Simulation summary

- orthorhombic titanium tungsten antimonide Ti₈WSb₂ (space group #71): r²SCAN principal component of the electric field gradient at the tungsten site -30.2 ×10²¹ V/m², W quadrupolar asymmetry parameter ηQ 0.07, principal component of the electric field gradient at the antimony site 5.07 ×10²¹ V/m², Sb quadrupolar asymmetry parameter ηQ 0.95, unsigned quadrupole coupling constant (QCC) of Sb 66.5 MHz, position of the highest-frequency peak in the antimony NQR spectrum 17.7 MHz
- trigonal magnesium zinc nitride MgZn₂N₂ (space group #164), V_N: r2SCAN with HSE06 band edges (remark: further charges may be stable) trap level Et − Ev (+/0) 1.45 eV, trap depth Ec − Et (+/0) 0.00 eV
- InAs–In₀.₃₁₂₅Al₀.₆₈₇₅As₀.₃₇₅Sb₀.₆₂₅ heterointerface on a (001) InP substrate: HSE06+SOC conduction band offset ΔEc (positive if lower in InAs) 1.16 eV, valence band offset ΔEv (positive if lower in In₀.₃₁₂₅Al₀.₆₈₇₅As₀.₃₇₅Sb₀.₆₂₅) -0.306 eV, computed Eg(InAs) 0.319 eV, computed Eg(In₀.₃₁₂₅Al₀.₆₈₇₅As₀.₃₇₅Sb₀.₆₂₅) 1.17 eV
- CuAu-ordered copper indium disulfide: PBEsol G_VRH 26.37 GPa, E_VRH 70.94 GPa, second-order elastic constant C11 124.2 GPa, second-order elastic constant C12 41.73 GPa, second-order elastic constant C13 64.98 GPa, second-order elastic constant C33 96.68 GPa
- MgNpO4 (space group Cmmm): r2SCAN+U energy above the ground-state hull 0.0 meV per atom, D_calc 7.29 g/cm3
- monoclinic LiSnCO₇P (space group #11): r²SCAN energy above the ground-state hull 48 meV per atom, E_coh 5.22 eV atom⁻¹, D_calc 3.36 g/cm3, DFT+SOC formation energy -1.974 eV atom⁻¹
- Mg2RhGa3 (space group C2/c): r²SCAN computed Eg 0.00 eV
- triclinic ZrSe₂IBr (space group #2): r2SCAN+rVV10 Bader partial charge averaged over Zr sites 1.99 e, Bader partial charge averaged over Se sites -0.42 e, Bader partial charge averaged over I sites -0.52 e, Bader partial charge averaged over Br sites -0.62 e
- tetragonal cadmium beryllium selenide Cd₄BeSe₅ (space group #82), In_Cd, at the defect's most favorable μ limit: r2SCAN+rVV10 with HSE06 band edges midgap formation energy -0.26 eV
- inverse perovskite PbSr₃O, holes in the valence band: HSE06+SOC peak thermoelectric power factor per relaxation time at 900 K for a thermopower magnitude of 100 μV/K or more 15 ×10¹⁰ W/(m K² s)
- orthorhombic cadmium beryllium oxide Cd₃BeO₄ (space group #31), T = 300 K: r²SCAN third-order anharmonic force in classically sampled thermal configurations as a percent of the harmonic force 21, four-phonon percentage of the total scattering rate of heat-carrying phonons 12, percentage of κ_lat carried by phonon coherences 5
- TbAc2InO6 (space group P21/c): r²SCAN heat of formation -3.26 eV atom⁻¹
- Zr2Se3S (space group Pmn21), Se vacancy, site 2a at 0 0.75 0.37: r2SCAN+rVV10 with HSE06 band edges (remark: further charges may be stable) trap level Et − Ev (2+/+) 0.99 eV, trap depth Ec − Et (2+/+) 0.18 eV
- 4H-carborundum (space group #186), (B_Si–Fᵢ) defect complex: r²SCAN (remark: B_Si–F_i can rearrange into a lower defect) trap level Et − Ev (0/2−) 1.74 eV
- hexagonal V₂GeN (space group #194), double counting: fixed, bands: r2scan, kelvin: 600: r2SCAN+DMFT at 600 K with no U on the anions and a fixed double counting spectral weight on magnetic ions normalised to the total at the poorer edge of the DMFT energy gap, assigned 0 if there is no gap or a broad band sets it 0.00 %
- hexagonal CaEuPd₄Tl₂ intermetallic (space group #187): r²SCAN Ca-3d N(EF) per eV per Ca atom 0.23, Eu-5d N(EF) per eV per Eu atom 0.44, Eu-4f N(EF) per eV per Eu atom 1.14, Pd-4d N(EF) per eV per Pd atom 0.17, Tl-6s N(EF) per eV per Tl atom 0.058, Tl-6p N(EF) per eV per Tl atom 0.56
- trigonal strontium magnesium antimonide SrMg₅Sb₄ (space group #164), antimony-121 Mössbauer spectra: r2SCAN+rVV10 mean isomer shift δ with respect to InSb 1.43 mm/s
- PtSnSe4 (space group P2/m), at 600 K: r2SCAN+rVV10 median heat-carrier speed in the most thermally conductive direction 2.1 km/s, median relaxation time τ of the heat carriers in the direction of maximum thermal conductivity 10 ps
- Ag4In3Sn2 (space group C2/m): r²SCAN Re εr at 633 nm wavelength -21, imaginary part of the dielectric constant at a wavelength of 633 nm 19
- monoclinic bismuth copper oxide Bi₂Cu₃O₈(010) surface (space group #14), Cu₂O₄ termination above Bi: r²SCAN work function 6.95 eV
- rhombohedral potassium rhodium telluride KRhTe₂ (space group #160), Pt_Rh, 1 of 7 replaced: rVV10 (remark: doubtful: it includes the strain energy of another functional's geometry) substitution energy 0.45 eV
- rhombohedral sodium uranium hafnium nitride Na₄U₃HfN₈ (space group #166): r2SCAN shifted to the HSE06 gap computed optical absorption onset relative to Eg 0.02 eV, E_onset (direct absorption, α = 10/μm) 2.54 eV, α_direct at λ = 589 nm 0.00 per μm, η_max of an ideal 0.5 μm thick solar cell (direct transitions only) 9.3 %
- Ca2Ge7O16 (space group P-4b2): r²SCAN B0 124 GPa
- orthorhombic PtSi(100) contact to hexagonal YCuO₂(112̄0), fit 3: r2SCAN+rVV10 with HSE06 band edges (remark: this method failed a lab check: a barrier's change between two metals on one substrate) n-type barrier height 1.35 eV, p-type barrier height 2.58 eV
- β-Al₁.₂₅In₀.₅Ga₀.₂₅O₃–β-Al₀.₅Ga₁.₅O₃ heterointerface on a (010) β-Ga₂O₃ substrate: a dielectric-dependent hybrid+SOC (remark: this method failed a lab check: barrier for holes) valence band offset ΔEv (positive if lower in β-Al₀.₅Ga₁.₅O₃) -0.213 eV
- orthorhombic potassium phosphide K₃P₁₁ (space group #60): r2SCAN+rVV10 shear modulus G 5.7 GPa, Young's modulus E 15.2 GPa, negative ratio of transverse to axial strain 0.34, D_calc 2.05 g/cm3, hydrostatic bulk modulus 15.1 GPa, elastic anisotropy (universal index) 0.91
- Y2NiF8 (space group C2/m): r2SCAN+U minimum Ni–F interatomic distance 1.92 Å, minimum Y–F interatomic distance 2.10 Å
- Ti3HfC4 (space group Cmmm), -2% biaxial strain in the (001) plane: TM electronic density of states near the Fermi level (within about 0.2 eV) 0.144 states/eV per atom, elastic strain energy 15.85 meV per atom, average in-plane stress (tensile positive) -12.06 GPa
- rhombohedral AlBN₂ (space group #160), +0.8% [0001] uniaxial strain: r²SCAN average volume per atom 8.2 Å³/atom
- tetragonal WFeNi₂ intermetallic (space group #119): r²SCAN unsigned on-site spin magnetic moment (W, w/ SOC) 0.47 μ_B, unsigned on-site spin magnetic moment (Fe, w/ SOC) 1.98 μ_B, total spin moment M_spin with spin–orbit coupling (SOC) 1.16 μB per formula unit
- Al10Ge2O19 (space group Cmc21): HSE06 computed lowest direct bandgap 4.21 eV, computed Eg^SOC 4.16 eV
- tetragonal InGaAs₂(112) [zincblende (110)]/zinc-blende BeTe(110): HSE06 (remark: not checked against measurements) valence band offset ΔEv (positive if lower in BeTe) 0.29 eV, conduction band offset ΔEc (positive if lower in BeTe) -1.50 eV